Computed values

tetragonal CuZn<sub>2</sub>Zr<sub>3</sub> (P4/mmm, #123) by DFT (r2SCAN) => absorptive part of the interband relative permittivity at 0.5 eV 45, absorptive part of the interband relative permittivity at 0.75 eV 36, absorptive part of the interband relative permittivity at 1 eV 33, absorptive part of the interband relative permittivity at 1.25 eV 27, absorptive part of the interband relative permittivity at 1.5 eV 24, absorptive part of the interband relative permittivity at 2 eV 23
orthorhombic AlFe<sub>2</sub>Y (Pmma, #51) by DFT (r2SCAN) => absorptive part of the interband relative permittivity at 0.5 eV 61, absorptive part of the interband relative permittivity at 0.75 eV 49, absorptive part of the interband relative permittivity at 1 eV 39, absorptive part of the interband relative permittivity at 1.25 eV 26, absorptive part of the interband relative permittivity at 1.5 eV 23, absorptive part of the interband relative permittivity at 2 eV 19
tetragonal CaCu<sub>4</sub>Mg<sub>8</sub> (I4/mmm, #139) by DFT (r2SCAN) => absorptive part of the interband relative permittivity at 3 eV 6.7, absorptive part of the interband relative permittivity at 5 eV 2.4
La3Ta2P2N4 (I4/mmm) by DFT (r2SCAN) => absorptive part of the interband relative permittivity at 0.5 eV 1.3, absorptive part of the interband relative permittivity at 0.75 eV 0.89, absorptive part of the interband relative permittivity at 1 eV 1.1, absorptive part of the interband relative permittivity at 1.25 eV 2.8, absorptive part of the interband relative permittivity at 1.5 eV 4.5, absorptive part of the interband relative permittivity at 2 eV 8.0
tetragonal Mg<sub>5</sub>PdPt<sub>4</sub> (P4/mmm, #123) by DFT (r2SCAN) => absorptive part of the interband relative permittivity at 3 eV 9.2, absorptive part of the interband relative permittivity at 5 eV 4.7
monoclinic Sc<sub>2</sub>Ta (C2/m, #12) by DFT (r2SCAN) => absorptive part of the interband relative permittivity at 0.5 eV 40, absorptive part of the interband relative permittivity at 0.75 eV 37, absorptive part of the interband relative permittivity at 1 eV 37, absorptive part of the interband relative permittivity at 1.25 eV 31, absorptive part of the interband relative permittivity at 1.5 eV 31, absorptive part of the interband relative permittivity at 2 eV 28
Pd2PbBi (Cm) by DFT (r2SCAN) => absorptive part of the interband relative permittivity at 0.5 eV 118, absorptive part of the interband relative permittivity at 0.75 eV 76, absorptive part of the interband relative permittivity at 1 eV 54, absorptive part of the interband relative permittivity at 1.25 eV 40, absorptive part of the interband relative permittivity at 1.5 eV 34, absorptive part of the interband relative permittivity at 2 eV 24
inverse Heusler AlMn<sub>2</sub>Ni by DFT (r2SCAN) => absorptive part of the interband relative permittivity at 0.5 eV 24, absorptive part of the interband relative permittivity at 0.75 eV 26, absorptive part of the interband relative permittivity at 1 eV 30, absorptive part of the interband relative permittivity at 1.25 eV 23, absorptive part of the interband relative permittivity at 1.5 eV 19, absorptive part of the interband relative permittivity at 2 eV 14
SmCoGe2 (Cmcm) by DFT (r2SCAN) => absorptive part of the interband relative permittivity at 3 eV 13, absorptive part of the interband relative permittivity at 5 eV 12
cubic RhRuScY (F-43m, #216) by DFT (r2SCAN) => absorptive part of the interband relative permittivity at 0.5 eV 54, absorptive part of the interband relative permittivity at 0.75 eV 57, absorptive part of the interband relative permittivity at 1 eV 23, absorptive part of the interband relative permittivity at 1.25 eV 19, absorptive part of the interband relative permittivity at 1.5 eV 15, absorptive part of the interband relative permittivity at 2 eV 9.3
Ge5Se6 (C2/m) by DFT (r2SCAN) => absorptive part of the interband relative permittivity at 0.5 eV 58, absorptive part of the interband relative permittivity at 0.75 eV 22, absorptive part of the interband relative permittivity at 1 eV 9.9, absorptive part of the interband relative permittivity at 1.25 eV 5.2, absorptive part of the interband relative permittivity at 1.5 eV 7.3, absorptive part of the interband relative permittivity at 2 eV 30
L10 CuNi by DFT (r2SCAN) => absorptive part of the interband relative permittivity at 3 eV 11, absorptive part of the interband relative permittivity at 5 eV 5.3
monoclinic AgBa<sub>2</sub>In<sub>2</sub> (C2/m, #12) by DFT (r2SCAN) => absorptive part of the interband relative permittivity at 3 eV 8.9, absorptive part of the interband relative permittivity at 5 eV 3.8
ScHf2N3 (P-3m1) by DFT (r2SCAN) => absorptive part of the interband relative permittivity at 3 eV 1.1, absorptive part of the interband relative permittivity at 5 eV 4.6
orthorhombic AuCa<sub>2</sub>Zn (Amm2, #38) by DFT (r2SCAN) => absorptive part of the interband relative permittivity at 0.5 eV 78, absorptive part of the interband relative permittivity at 0.75 eV 43, absorptive part of the interband relative permittivity at 1 eV 25, absorptive part of the interband relative permittivity at 1.25 eV 18, absorptive part of the interband relative permittivity at 1.5 eV 15, absorptive part of the interband relative permittivity at 2 eV 6.5
Fe2Co3Al (Cmmm) by DFT (r2SCAN) => absorptive part of the interband relative permittivity at 3 eV 17, absorptive part of the interband relative permittivity at 5 eV 5.7